La2Zn3GaGe4 (space group C222) by DFT-r2SCAN -> average DOS within approximately ±0.4 eV of the Fermi level 0.306 states/eV per atom
ordered Hf0.5Zr0.5V5 (space group C2/m), (001) in-plane biaxial strain of -0.8% by TM -> average DOS within approximately ±0.4 eV of the Fermi level 1.633 states/eV per atom